Calculated properties

AmK₄O₄ [#12] | r2SCAN shifted to the HSE06 gap | theoretical absorption onset relative to the band gap 0.00 eV | α_direct at λ = 589 nm 1.5 per μm | photovoltaic efficiency limit of a 0.5 μm film from direct optical transitions 30.0 %
BiOCl(001) on an AuI(001) substrate | r2SCAN+rVV10 with HSE06 band edges | valence-band edge of the film above that of the substrate -3.08 eV | conduction-band edge of the film above that of the substrate -1.82 eV
NiNCl2 [C2/m] | r2SCAN+U+rVV10 | electron band mass 4.60 m_e
cubic ZrO₂(111) on a HfS₂(0001) substrate | r2SCAN+rVV10 with HSE06 band edges | valence-band edge of the film above that of the substrate -0.42 eV | conduction-band edge of the film above that of the substrate 2.73 eV
Zn(NH₃)CO₃ [#33], self-trapped electron polaron | r2SCAN+rVV10 | polaron stabilization energy 0.23 eV | level position below the CBM 2.70 eV | structural distortion energy ΔE_dist 2.47 eV
MgIrGe [Pnma] | DFT (r2SCAN) | maximum ρλ over the transport axes 23.7 ×10⁻¹⁶ Ω m²
ringwoodite (Mg₂SiO₄), Cl on the O site | hybrid DFT (HSE06) (remark: further charges may be stable) | ε(1−/1+) − Ev 5.57 eV | Ec − ε(1−/1+) 1.42 eV
TiMgAg₂Se₄ [#82], hole-type charge carriers | r2SCAN+SOC (remark: The undoped crystal's own electrons and holes change the coefficient by 10 μV/K or more up to 10¹⁸ per cm³ at 900 K, and the second set's often at heavier doping and lower temperature too. Those values hang on the gap, and on giving electrons and holes the same relaxation time. r2SCAN usually makes a gap too narrow. HSE06 gives these bands a gap of 2.02 eV) | thermopower S with 1e+18 carriers/cm³ at 900 K 732 uV/K | thermopower S with 1e+19 carriers/cm³ at 900 K 568 uV/K | thermopower S with 1e+20 carriers/cm³ at 900 K 371 uV/K | thermopower S with 1e+21 carriers/cm³ at 900 K 180 uV/K
Ca₃GeO [#62] | DFT (r2SCAN) | Froehlich coupling parameter of the electron polaron 0.368 | conduction-band polaron binding energy 11 meV | Fröhlich electron-phonon coupling parameter for holes 0.374 | polaron binding energy for holes 11 meV
Mo7Ni [Im-3m] | TASK | electronic density of states near the Fermi level (within about 0.2 eV) 0.773 states/eV per atom
La3PtSb [Pnma] | r2SCAN+rVV10 | ⟨q_Bader⟩(La) 1.29 e | ⟨q_Bader⟩(Pt) -2.13 e | ⟨q_Bader⟩(Sb) -1.74 e
IrBa₄O₆ [#167], (10-11) facet, outermost layer a half-occupied layer of O, subsurface a half-occupied layer of Ir, a half-occupied layer of O and Ba | DFT (r2SCAN) | γ_surf 0.99 J m-2
Co₆MgP₄ [#187] | r2SCAN+SOC | total spin magnetisation (μ₀M_spin) 0.19 T
Rh₆CrMo [#123] | DFT (r2SCAN) | maximum ρλ over the transport axes 7.79 ×10⁻¹⁶ Ω m² | degree of transport spin polarisation 7 %
CH₄ [#15], at 8 GPa | rVV10 | lowest zone-center optical phonon frequency (negative if imaginary) 150.4 cm^-1
InIr₅Y₂Si₂ [#127] | DFT (r2SCAN) | Drude plasma frequency 3.88 eV | rms band velocity at the Fermi level 5.65 ×10⁵ m/s | ρλ 20.0 ×10⁻¹⁶ Ω m² | smallest intraband plasma frequency 1.77 eV | ωp,max 6.23 eV | ρ × λ (best axis) 8.15 ×10⁻¹⁶ Ω m²
BaSr2MgSi2O8 [P-3m1], (0001) surface | DFT (r2SCAN) | γ_surf 1.10 J m-2
2H-TaS2 [P63/mmc] | r2SCAN, for the best-conducting or the mean polarisation | lowest plasmon energy for the most conductive or the average polarisation 1.12 eV
Nb₅Ta₂Ti₂ [#2] | DFT (r2SCAN) (remark: metallic, and in good metals electrons carry most of the heat) | bulk-to-shear modulus ratio 4.27 | longitudinal wave velocity 4.74 km s⁻¹ | transverse speed of sound 2.00 km s⁻¹ | mean acoustic wave velocity 2.26 km s⁻¹ | characteristic Debye temperature Θ 258 K | minimum lattice thermal conductivity 0.71 W m⁻¹ K⁻¹
MgEr₂Ge₂ [#127] | hybrid DFT (HSE06) | intrinsic thermopower at 300 K 1 uV/K | intrinsic thermopower at 600 K 2 uV/K | intrinsic thermopower at 900 K 3 uV/K
Zn₃Au₄Nb [#123] | DFT (r2SCAN) | electronic density of states N(EF) with SO coupling 0.37 per eV per atom
Zn₃Cu₄Mg [#123] | DFT (r2SCAN) | width of the photon-energy range with hyperbolic dispersion 0.00 eV | ⟨ε2^inter⟩ (800–2500 nm) 7.7
Co₇Ti [#187] | DFT (r2SCAN) (remark: doubtful) | electronic density of states near the Fermi level (within about 0.2 eV) 0.893 states/eV per atom | spin polarisation near the Fermi level -69.71 % | GH 31.03 GPa | E_Hill 88.62 GPa | elastic tensor component C11 258.9 GPa | elastic tensor component C12 247.2 GPa
Cs2SiSeS2 [C2/m] | r2SCAN+rVV10 shifted to the HSE06 gap | index of refraction along b at a wavelength of 589 nm 1.92 | refractive index nearly perpendicular to (100) at a wavelength of 589 nm 2.03 | n (λ = 589 nm, E at 6° to c) 2.06